{"formula": "Au5Sn", "sg": "R32", "xc": "PET-MAD-S 1.6 (machine-learned potential)", "unit cell volume (hexagonal axes, 18 atoms) [Å³]": 335.1}
{"formula": "TiNbRu2", "sg": "P4/mmm", "xc": "PBEsol", "unit-cell volume (4 atoms) [Å³]": 58.95, "volume per atom [Å³]": 14.74}
{"formula": "Y2InN", "sg": "Cmcm", "xc": "PET-OMat-S (machine-learned potential)", "volume of the conventional unit cell [Å³]": 330.5, "number of formula units Z": 4, "volume per atom [Å³]": 20.66}
{"formula": "Sr3Pd2Sb3", "sg": "Cmcm", "xc": "r2SCAN+rVV10", "unit-cell volume (32 atoms) [Å³]": 855.7}
{"formula": "tin(IV) selenide", "sg": "I4/mcm", "xc": "PBE", "conventional cell volume (Z = 4) [Å³]": 315.4}
{"formula": "SnSi", "sg": "Amm2", "xc": "PBEsol", "unit cell volume (8 atoms) [Å³]": 214.9}
{"formula": "BaAg2SiSe4", "sg": "I-42m", "xc": "r2SCAN", "unit-cell volume (16 atoms) [Å³]": 420.7}
{"formula": "Pb2HfTiO6", "sg": "Amm2", "xc": "PBEsol", "volume of the unit cell (20 atoms) [Å³]": 266.8}
{"formula": "PdAsTe", "sg": "P213", "xc": "r2SCAN", "unit cell volume (12 atoms) [Å³]": 258.4}
{"formula": "Cs2MoF5", "sg": "P4/mmm", "xc": "r2SCAN", "remark": "not the ground state", "unit cell volume (8 atoms) [Å³]": 183.9, "volume per atom [Å³]": 22.99}
{"formula": "Ac3I", "sg": "P-6m2", "xc": "r2SCAN", "cell volume (4 atoms) [Å³]": 176.6, "volume per atom [Å³]": 44.15}
{"formula": "Ba3Mg3Zn2", "sg": "Cmcm", "xc": "r2SCAN", "volume of the unit cell (Z = 4) [Å³]": 1056, "volume per atom [Å³]": 33.01}
{"formula": "α-tantalum hemicarbide", "xc": "rev-vdW-DF2", "cell volume V (3 atoms) [Å³]": 41.46}
{"formula": "PtPd6Cu", "sg": "Fm-3m", "xc": "r2SCAN+SOC", "unit-cell volume (Z = 4) [Å³]": 466.8}
{"formula": "FeIn2Se3S", "sg": "P-1", "xc": "r2SCAN+rVV10", "conventional cell volume (Z = 4) [Å³]": 678.7}
{"formula": "La2Au3CuAl4", "sg": "P-4m2", "xc": "PBEsol", "volume of the conventional unit cell (10 atoms) [Å³]": 198.9}
{"formula": "HfIr2Be", "sg": "Fm-3m", "xc": "r2SCAN", "unit cell volume [Å³]": 231.7, "number of atoms in the cell": 16, "volume per atom [Å³]": 14.48}
{"formula": "CuBe4CoO6", "sg": "R-3m", "xc": "r2SCAN+U", "unit cell volume (hexagonal axes) [Å³]": 281.2, "number of atoms in the cell": 36}
{"formula": "Mg2VO3", "sg": "Cm", "xc": "r2SCAN", "cell volume V (36 atoms) [Å³]": 342.4, "volume per atom [Å³]": 9.510}
{"formula": "Cs2FeCl4", "sg": "I4/mmm", "xc": "PBEsol", "cell volume (Z = 2) [Å³]": 409.6, "volume per atom [Å³]": 29.25}
{"formula": "NbW3", "sg": "P4/mmm", "xc": "MACE-MPA-0 (machine-learned potential)", "cell volume [Å³]": 66.05, "number of formula units Z": 1}
{"formula": "GaAl3O6", "sg": "R3", "xc": "PET-OMAD-S (machine-learned potential)", "cell volume (hexagonal axes, 30 atoms) [Å³]": 265.4}
{"formula": "uraninite (uranium(IV) oxide)", "xc": "r2SCAN+U, at 300 K with vibrations", "unit cell volume (12 atoms) [Å³]": 166.8, "volume per atom [Å³]": 13.90}
{"formula": "HfCu2Ni", "sg": "Pmn21", "xc": "PET-OMat-S (machine-learned potential)", "conventional cell volume (Z = 2) [Å³]": 109.5}